| Formula | Space group | Theory | Remark | Result |
|---|---|---|---|---|
| CN2Nb2Ta | C2/m | GGA-PBEsol | - | conventional cell volume 258.7 Å³; number of formula units Z 4 |
| BiScO3 | R-3 | r2SCAN meta-GGA | - | conventional cell volume (hexagonal axes) 484.8 Å³; number of atoms in the cell 30 |
| rocksalt BrLi | - | HSE06 hybrid DFT | - | conventional cell volume (8 atoms) 164.6 Å³; volume per atom 20.58 Å³ |
| As3Ge2Sn | Cm | optB88-vdW | - | conventional cell volume 632.3 Å³; number of atoms in the cell 24 |
| CdFH | F-43m | r2SCAN meta-GGA | - | conventional cell volume (Z = 4) 148.5 Å³ |
| LiS | P63/mmc | r2SCAN+D3(BJ) | - | conventional cell volume (8 atoms) 128.0 Å³ |
| TaNiCo3Cu | R3m | EAM (force field) | - | conventional cell volume (hexagonal axes, Z = 3) 221.5 Å³ |
| inverse perovskite InNNd3 | - | r2SCAN meta-GGA | - | conventional cell volume (5 atoms) 127.0 Å³ |
| Ba3CsSi4 | P21/m | GGA-PBE | - | conventional cell volume 536.8 Å³; number of atoms in the cell 16 |
| rock-salt InN | Fm-3m | r2SCAN meta-GGA | - | conventional cell volume 100.9 Å³; number of atoms in the cell 8 |
| C4Hf3V | Pmmm | r2SCAN meta-GGA | - | conventional cell volume (Z = 1) 93.07 Å³ |
| BaGa2LaPd2 | P-3m1 | SCAN+rVV10 | - | conventional cell volume 146.9 Å³; number of formula units Z 1 |
| P2S3Y4 | P-6m2 | r2SCAN meta-GGA | - | conventional cell volume (9 atoms) 223.8 Å³; volume per atom 24.87 Å³ |
| O3PbSi | Pm-3m | HSE06 hybrid DFT | - | conventional cell volume 50.68 Å³; number of formula units Z 1 |
| Cu3SbSe3 | Pnma | HSE06 hybrid DFT | - | conventional cell volume (Z = 4) 594.2 Å³ |
| O6SnSrTi2 | Fm-3m | MACE-MPA-0 (machine-learned potential) | - | conventional cell volume (Z = 4) 491.3 Å³ |
| Pt5Si2 | C2/c | GGA-PBEsol | - | conventional cell volume (Z = 4) 416.9 Å³; volume per atom 14.89 Å³ |
| InTe | C2/m | PET-OMAD-S+D3(BJ) (machine-learned potential) | doubtful: it relaxed to a cell whose proportions differ from the given one's by over 8% | conventional cell volume 221.9 Å³; number of formula units Z 4; volume per atom 27.74 Å³ |
| Al3N4Sc | P-43m | rVV10 | - | conventional cell volume 93.70 Å³; number of formula units Z 1; volume per atom 11.71 Å³ |
| MnRhNiSn | F-43m | GGA-PBE | - | conventional cell volume 238.1 Å³; number of formula units Z 4 |
| Si3Sn | R3m | PET-OMAD-S (machine-learned potential) | - | conventional cell volume (hexagonal axes) 279.1 Å³; number of atoms in the cell 12 |
| BrCuI | P21/c | r2SCAN+U+rVV10 | - | conventional cell volume (12 atoms) 350.6 Å³ |
| KO2Sm | R-3m | r2SCAN meta-GGA | - | conventional cell volume (hexagonal axes, 12 atoms) 204.7 Å³; volume per atom 17.06 Å³ |
| MgO | Pm-3n | PBE+D3(BJ) | - | conventional cell volume 174.3 Å³; number of formula units Z 6; volume per atom 14.52 Å³ |
| Mg3O7Zr2 | I4/mmm | GGA-PBEsol | - | conventional cell volume (Z = 2) 314.5 Å³; volume per atom 13.10 Å³ |
| Co4PtSi10 | C2/m | GGA-PBE | - | conventional cell volume (30 atoms) 403.2 Å³; volume per atom 13.44 Å³ |
| GaSb | Fm-3m | RPBE | - | conventional cell volume (8 atoms) 205.8 Å³ |
| Ga2LaZr2 | I4/mmm | MACE-MPA-0 (machine-learned potential) | - | conventional cell volume 240.3 Å³; number of atoms in the cell 10 |
| AgCuSb | P4/nmm | GGA-PBEsol | - | conventional cell volume 109.1 Å³; number of formula units Z 2; volume per atom 18.18 Å³ |
| Al3As5BGa | Imm2 | r2SCAN meta-GGA | - | conventional cell volume 419.2 Å³; number of formula units Z 2 |
| Mg13Ni4O18V | C2/m | r2SCAN+U | - | conventional cell volume (Z = 4) 1339 Å³; volume per atom 9.300 Å³ |
| Ti2TaCu6Pt3 | Pmm2 | EAM (force field) | doubtful: it relaxed to a cell whose proportions differ from the given one's by over 8% | conventional cell volume 163.8 Å³; number of formula units Z 1 |